Simulation summary

## Ag2Al2TeSe3 (C2)
r²SCAN+rVV10 results
energy separation ΔE to the next valence band: 0.15 eV

## NaZnPO4 (I-4)
r2SCAN results
energy separation ΔE to the next valence band: 0.07 eV

## NaRhCl4 (C2/c)
r²SCAN+rVV10 results
energy separation ΔE to the next valence band: 0.00 eV

## Li4PbSnO6 (C2)
r2SCAN results
energy separation ΔE to the next valence band: 0.01 eV

## Ba2BiVO6 (Cmc21)
r2SCAN results
energy separation ΔE to the next valence band: 0.57 eV

## PbFCl-type BaIF
r²SCAN+rVV10 results
energy separation ΔE to the next valence band: 0.00 eV

## Rb2CdZn2Se4 (C2/m)
r²SCAN+rVV10 results
energy separation ΔE to the next valence band: 0.47 eV

## RbBiTeSe (R3m)
r²SCAN+rVV10 results
energy separation ΔE to the next valence band: 0.18 eV

## BaLa2TeO7 (P21/c)
r2SCAN results
energy separation ΔE to the next valence band: 0.00 eV

## Fr2PbBr2Cl2 (I4/mmm)
r²SCAN+rVV10 results
energy separation ΔE to the next valence band: 1.21 eV

## K2PrNpO6 (Fm-3m)
r2SCAN results
energy separation ΔE to the next valence band: 0.00 eV

## Rb2CaBe2Se4 (C2/m)
r²SCAN+rVV10 results
energy separation ΔE to the next valence band: 0.29 eV

## Hf2ON2 (P1)
r2SCAN results
energy separation ΔE to the next valence band: 0.12 eV

## La2SiCl2 (R-3m)
r²SCAN+rVV10 results
energy separation ΔE to the next valence band: 0.00 eV

## SrPb2Br6 (R-3m)
r²SCAN+rVV10 results
energy separation ΔE to the next valence band: 0.15 eV

## 2M-CaZrTi2O7
r2SCAN results
energy separation ΔE to the next valence band: 0.00 eV

## TbTmSi2O7 (C2)
r2SCAN results
energy separation ΔE to the next valence band: 0.09 eV

## K3Y2SbTe6 (C2/m)
r²SCAN+rVV10 results
energy separation ΔE to the next valence band: 0.14 eV

## CaU2Si2O10(OH)2·5H2O (P21)
r2SCAN results
energy separation ΔE to the next valence band: 0.06 eV

## Ba3In2P4 (C2/c)
r²SCAN+rVV10 results
energy separation ΔE to the next valence band: 0.20 eV

## BiMgF5 (Immm)
r2SCAN results
energy separation ΔE to the next valence band: 0.48 eV

## Lu3Ga5O12 garnet
r2SCAN results
energy separation ΔE to the next valence band: 0.00 eV

## Li2TlBi3S6 (C2/m)
r2SCAN results
energy separation ΔE to the next valence band: 0.62 eV

## SbO(PO4) (C2/c)
r2SCAN results
energy separation ΔE to the next valence band: 0.06 eV

## AlTaO4 (C2/m)
r2SCAN results
energy separation ΔE to the next valence band: 0.08 eV

## Rb2CeO3 (C2/m)
r2SCAN results
energy separation ΔE to the next valence band: 0.04 eV

## C7H9FO2 (C2/c)
r²SCAN+rVV10 results
energy separation ΔE to the next valence band: 0.00 eV

## BaSrMgP2 (Cmc21)
r²SCAN+rVV10 results
energy separation ΔE to the next valence band: 0.09 eV

## Li2SrCdCl6 (C2/c)
r²SCAN+rVV10 results
energy separation ΔE to the next valence band: 0.00 eV

## NaLiCeCl6 (P-31c)
r²SCAN+rVV10 results
energy separation ΔE to the next valence band: 0.00 eV

## CsTbZnSe3 (Cmcm)
r²SCAN+rVV10 results
energy separation ΔE to the next valence band: 0.05 eV

## Cs2LiPO4 (Cmc21)
r2SCAN results
energy separation ΔE to the next valence band: 0.00 eV